First-principles data

Calculations on PdLa2N2 [I4/mmm] with DFT-r2SCAN yield a distance to the next valence band of 0.00 eV.